Task: estimate the MACE-MPA-0 (machine-learned potential) result for DyOF (R-3m).
Answer: conventional cell volume (hexagonal axes, Z = 6) 242.6 Å³

Q: What does MACE-MPA-0 (machine-learned potential) give for V2Mn (I4/mmm)?
A: The conventional cell volume is 74.49 Å³, the number of atoms in the cell is 6 and the volume per atom is 12.42 Å³.

Task: estimate the DFT (r2SCAN) result for Co23B6 (Fm-3m, cubic).
Answer: conventional cell volume (116 atoms) 1116 Å³

Task: estimate the r2SCAN+rVV10 result for RbSnICl2 (P21/m).
Answer: conventional cell volume (10 atoms) 348.2 Å³ and volume per atom 34.82 Å³

Q: What does DFT (r2SCAN) give for La3Zr5Ta2 (Pmc2_1, orthorhombic)?
A: The conventional cell volume is 1082 Å³ and the number of atoms in the cell is 40.

Q: What does DFT (r2SCAN) give for CaHfO (P-3m1, trigonal)?
A: The conventional cell volume (78 atoms) is 1310 Å³.

Q: What does HSEsol give for HfTaWMo (Pmmm)?
A: The conventional cell volume (4 atoms) is 68.02 Å³.

Task: estimate the DFT (r2SCAN) result for Sr2AgAs (R-3m, rhombohedral).
Answer: conventional cell volume (hexagonal axes, Z = 3) 410.7 Å³

Task: estimate the DFT (r2SCAN) result for HfVN3 (C2/c, monoclinic).
Answer: conventional cell volume (Z = 8) 470.4 Å³

Task: estimate the DFT (r2SCAN) result for KLi4Pb8 (I4/mmm, tetragonal).
Answer: conventional cell volume 714.5 Å³ and number of atoms in the cell 26

Task: estimate the PET-MAD-S 1.6 (machine-learned potential) result for In5PAs2Sb2 (R3m, rhombohedral).
Answer: conventional cell volume (hexagonal axes) 910.2 Å³ and number of atoms in the cell 30

Task: estimate the PET-OMAD-S (machine-learned potential) result for Al6AsSb5 (P3m1, trigonal).
Answer: conventional cell volume (12 atoms) 336.6 Å³

Task: estimate the DFT (r2SCAN) result for La8Ti7WMoSb7O48 (P312, trigonal).
Answer: conventional cell volume (Z = 1) 985.0 Å³ and volume per atom 13.68 Å³

Task: estimate the DFT (r2SCAN) result for TaPd6Al (P4/mmm, tetragonal).
Answer: conventional cell volume 119.2 Å³ and number of atoms in the cell 8

Task: estimate the DFT-PBEsol result for LaBiIn2O6 (Pmn2_1, orthorhombic).
Answer: conventional cell volume (20 atoms) 276.0 Å³ and volume per atom 13.80 Å³

Task: estimate the DFT-PBEsol result for YCo4B4 (P4_2/nmc, tetragonal).
Answer: conventional cell volume 169.6 Å³ and number of atoms in the cell 18

Task: estimate the DFT (r2SCAN) result for MgCd2ZnSe4 (Pm).
Answer: conventional cell volume 212.9 Å³, number of formula units Z 1 and volume per atom 26.62 Å³

Task: estimate the DFT-PBEsol result for Mn5Al2 (R-3m, rhombohedral) (remark: doubtful).
Answer: conventional cell volume (hexagonal axes, Z = 3) 238.2 Å³

Task: estimate the PET-OMat-S (machine-learned potential) result for Cd3Se2S (F222).
Answer: conventional cell volume (Z = 4) 686.4 Å³ and volume per atom 28.60 Å³

Q: What does DFT-PBE give for Na2BeGeO4 (I-4, tetragonal)?
A: The conventional cell volume (16 atoms) is 185.6 Å³.

Task: estimate the SevenNet-l3i5 (machine-learned potential) result for Co5Pd (P-6m2, hexagonal).
Answer: conventional cell volume (6 atoms) 70.88 Å³

Q: What does SevenNet-l3i5 (machine-learned potential) give for ScRhSi (P-62m, hexagonal)?
A: The conventional cell volume (Z = 3) is 142.9 Å³ and the volume per atom is 15.88 Å³.

Q: What does DFT (r2SCAN) give for Sc5MgSn3 (P6_3/mcm, hexagonal)?
A: The conventional cell volume (Z = 2) is 405.5 Å³.

Task: estimate the DFT (r2SCAN) result for CdSnTe2 (R-3m, rhombohedral).
Answer: conventional cell volume (hexagonal axes) 722.2 Å³ and number of atoms in the cell 24

Task: estimate the DFT (r2SCAN) result for Cs5AuCl4 (I4/mmm, tetragonal).
Answer: conventional cell volume (20 atoms) 878.2 Å³

Q: What does DFT (r2SCAN) give for NaLiSi2 (C2/c, monoclinic)?
A: The conventional cell volume is 681.6 Å³ and the number of formula units Z is 8.

Task: estimate the DFT (r2SCAN) result for Ir8Co (I4/mmm, tetragonal).
Answer: conventional cell volume (Z = 2) 248.5 Å³

Task: estimate the DFT (r2SCAN) result for Ag3Ge5P6 (I-43m, cubic).
Answer: conventional cell volume 1112 Å³, number of formula units Z 4 and volume per atom 19.85 Å³

Q: What does DFT-PBEsol give for TiAl (titanium aluminide) (P4/nmm, tetragonal)?
A: The conventional cell volume is 64.28 Å³, the number of formula units Z is 2 and the volume per atom is 16.07 Å³.

Q: What does MEAM (force field) give for AlN (aluminum nitride) (P4_2/mnm, tetragonal) (remark: doubtful: it relaxed to a cell whose proportions differ from the given one's by over 8%)?
A: The conventional cell volume (8 atoms) is 86.66 Å³.

Q: What does DFT (r2SCAN) give for Nb2MnRu3 (P63/mmc)?
A: The conventional cell volume is 181.2 Å³ and the number of atoms in the cell is 12.

Q: What does rev-vdW-DF2 give for KAuTe (Cmcm)?
A: The conventional cell volume is 415.8 Å³ and the number of atoms in the cell is 12.